Computed values

r²SCAN run on Sc2Pd2Si3 in Cmcm, orthorhombic finished: Drude plasma frequency = 2.61 eV, RMS Fermi velocity = 3.03 ×10⁵ m/s, resistivity–mean free path product (ρλ) = 25.0 ×10⁻¹⁶ Ω m², minimum plasma energy ħω_p = 1.98 eV, maximum plasma energy ħω_p = 3.32 eV, best-axis ρλ = 16.6 ×10⁻¹⁶ Ω m²
r²SCAN+rVV10 run on cubic CdS(100)/PdP2O6(010) interface finished: d_min (film–substrate) = 2.31 Å
r²SCAN+U+rVV10 run on RbCr2F12 in P1 finished: ρλ product along the least favorable axis = 302 ×10⁻¹⁶ Ω m², spin polarisation of the current = 100 %
r²SCAN+rVV10 with HSE06 band edges run on Pnma SrCaSi(100) on Fddd SrN6(113) finished: valence band offset E_v(SrCaSi) − E_v(SrN6) = 4.51 eV, conduction band offset E_c(SrCaSi) − E_c(SrN6) = 0.433 eV
r²SCAN run on Li2TiOsO6 in R3, rhombohedral finished: ρλ product along the least favorable axis = 52.4 ×10⁻¹⁶ Ω m²
SevenNet-l3i5 (machine-learned potential) run on Cu5Si in P-62m finished: lowest zone-centre optic mode frequency (negative when imaginary) = 101.1 cm^-1
r²SCAN run on Sr2GaIrO6 in P21/c, monoclinic finished: elastic constant C44 = 54.5 GPa, elastic constant C55 = 79.0 GPa, elastic constant C66 = 20.1 GPa, elastic constant C15 = -6.3 GPa, elastic constant C25 = -6.0 GPa, elastic constant C35 = 8.2 GPa
r²SCAN run on AgCu4(PO4)3 in C2/c, monoclinic finished: magnetization M = 0.00 μB/atom
r²SCAN with HSE06 band edges run on HfO2 covered by crystalline AuW, with 2 interfacial O atoms per nm² (remark: a learned potential made the glass; doubtful) finished: hole barrier height = 3.297 eV
r²SCAN+rVV10 with HSE06 band edges run on palladium iodate (Pd(IO3)2) in Pbca, orthorhombic, point defect V_O, direct coordinates 0.18 -0.01 0.45, Wyckoff symbol 8c finished: (0/1−) thermodynamic transition level above the valence band edge = 2.04 eV, (0/1−) thermodynamic transition level below the conduction band edge = 0.81 eV
r²SCAN run on Al7P5As2 in R3m, Te substituting for As (site 1 of 2), 1 in 8 finished: theoretical largest spacing between adjacent energy levels near the Fermi level = 1.647 eV, theoretical gap between the highest occupied and lowest unoccupied levels = 0.000 eV
GGA-PBEsol run on CoCu5Al in R3m, (11-20) surface, 3.8 Å film finished: spin polarization near the Fermi level = -34.76 %, largest on-site spin moment = 1.857 Bohr magnetons
GGA-PBEsol run on Pt2HfSi in Cmcm, orthorhombic, neutral point defect V_Hf finished: change in net spin moment caused by a single vacancy = 0.00 Bohr magnetons
HSE run on Zn2TaN3 in Cmc21, orthorhombic, point defect Zn_Ta finished: (3+/2+) thermodynamic transition level above the valence band edge = 0.56 eV, (3+/2+) thermodynamic transition level below the conduction band edge = 2.94 eV, (2−/3−) thermodynamic transition level above the valence band edge = 2.21 eV, (2−/3−) thermodynamic transition level below the conduction band edge = 1.29 eV
r²SCAN with HSE06 band edges run on MgZnS2 in Pmc21, Al on Mg's site, in the growth that favours it most finished: E_f(q = +1, E_F = E_VBM) = -2.43 eV, E_f(q = 0, E_F = E_VBM) = 1.39 eV, E_f(q = -1, E_F = E_VBM) = 5.23 eV
HSE run on Sr2AgWO6 in C2/m, monoclinic finished: theoretical bandgap = 1.89 eV